## LuScSe2 in P-3m1
rMS-RPBEl results
conventional cell volume (Z = 4): 345.1 Å³

## AlGaN4Sc2 in P4mm
LDA results
conventional cell volume: 79.31 Å³
number of formula units Z: 1

## Ba2Cu3O5 in Cmmm
r2SCAN results
conventional cell volume: 299.1 Å³
number of formula units Z: 2

## Mn3Sn in P63/mmc
r²SCAN, at 300 K with vibrations results
conventional cell volume: 135.1 Å³
number of atoms in the cell: 8
volume per atom: 16.89 Å³